First-principles data

PBE predicts that ScInSiGeO₇ (P1) has a cell volume V of 138.8 Å³ and a number of atoms in the cell of 11. r²SCAN+rVV10 gives Cs₂HgSn₃Se₈ (P2₁2₁2₁) a cell volume V (56 atoms) of 1869 Å³. PBE gives CoZnO₂ (P3m1) (remark: not the ground state) a cell volume V of 48.29 Å³ and a number of formula units Z of 1. optPBE-vdW gives Sc₂ZrCo₃ (P4/mmm) a cell volume V of 94.33 Å³ and a number of atoms in the cell of 6. PBEsol gives Zn2SSe (Cm) a cell volume V of 332.7 Å³ and a number of atoms in the cell of 16. SCAN predicts that LiHfRhSi (F-43m) has a cell volume V (16 atoms) of 225.3 Å³. vdW-DF2 predicts that hexagonal Na3Sb (P63/mmc) has a cell volume V of 243.5 Å³ and a number of formula units Z of 2. r²SCAN+D3(BJ) gives Ta2TiPt2Se10 (Cm) a cell volume V of 659.9 Å³ and a number of atoms in the cell of 30. r²SCAN+rVV10 gives ZnIn₂S₄ (R3m) a cell volume V (hexagonal axes, Z = 6) of 953.4 Å³. r²SCAN+rVV10 predicts that Bi₂Ge₇Te₁₀ (R3m) has a cell volume V (hexagonal axes) of 1654 Å³, a number of formula units Z of 3 and a volume per atom of 29.01 Å³. MACE-MPA-0 (machine-learned potential) predicts that RuGa3 (P42/mnm) has a cell volume V (Z = 4) of 291.2 Å³. optB86b-vdW predicts that In2BiTe (P4/mmm) has a cell volume V of 121.8 Å³, a number of atoms in the cell of 4 and a volume per atom of 30.46 Å³. PET-OMat-S (machine-learned potential) gives ScAu2Al (Fm-3m) a cell volume V of 286.3 Å³ and a number of atoms in the cell of 16. OFR2 gives Ba3SrTa2O9 (P-3m1) a cell volume V (15 atoms) of 231.1 Å³. r2SCAN gives RbNaCu₂Br₄ (I222) a cell volume V of 499.8 Å³ and a number of formula units Z of 2. r²SCAN+rVV10 predicts that C₁₂H₉GdN₂O₈ (Cc) has a cell volume V of 1298 Å³ and a number of atoms in the cell of 128. PBEsol predicts that Rb₂K₂Pb₂SnSi (Amm2) has a cell volume V of 642.4 Å³, a number of formula units Z of 2 and a volume per atom of 40.15 Å³. revTPSS gives Al (Fm-3m) a cell volume V (4 atoms) of 64.28 Å³. PBEsol gives RhO2 (P42/mnm) a cell volume V of 61.38 Å³ and a number of atoms in the cell of 6. PET-OMat-S+D3(BJ) (machine-learned potential) gives ScSbSeTe₂ (R3m) a cell volume V (hexagonal axes, 30 atoms) of 835.0 Å³ and a volume per atom of 27.83 Å³. r2SCAN gives LiSrBi (Pnma) a cell volume V of 348.4 Å³, a number of formula units Z of 4 and a volume per atom of 29.03 Å³. r2SCAN predicts that Ti₂NiP₂ (Pmn2₁) has a cell volume V of 140.5 Å³, a number of atoms in the cell of 10 and a volume per atom of 14.05 Å³. r2SCAN gives CoPdAu₂Sn₄ (C2/m) a cell volume V (16 atoms) of 324.5 Å³. r2SCAN predicts that Pd2Ga3Ge (P-4m2) has a cell volume V of 105.5 Å³, a number of formula units Z of 1 and a volume per atom of 17.58 Å³.